At the HSE level, tetragonal CuPtTi in #129 shows a formation energy of -0.7 eV/atom.